## orthorhombic La₂Pt₃Ga₂ [Cmcm]
r²SCAN results
cell volume per atom: 21.2 Å^3/atom

## GaHfSe [P4/nmm]
r²SCAN results
E_f: -0.96 eV per atom

## tetragonal BaPd₂SnP [P4/nmm]
r²SCAN results
electric field gradient Vzz at Ba: 3.62 ×10²¹ V/m²
(Vxx − Vyy)/Vzz at the Ba site: 0.00
Ba quadrupolar coupling magnitude: 20.6 MHz
highest pure quadrupole resonance frequency of barium: 10.3 MHz
electric field gradient Vzz at Sn: -15.5 ×10²¹ V/m²
(Vxx − Vyy)/Vzz at the Sn site: 0.00

## monoclinic Na₂CuFeO₄ [P2/m]
r2SCAN+U results
E(VB) − E(VB−1) in the spin channel of the valence-band maximum: 0.04 eV